Formula, Space group, Functional, Result
silver oxide (Ag3O2), R-3m, MACE-MPA-0 (machine-learned potential), unit cell volume (hexagonal axes) 265.6 Å³; number of formula units Z 3
Li9Ge4, P63/mmc, DFT (PBE), unit-cell volume (Z = 2) 412.7 Å³; volume per atom 15.87 Å³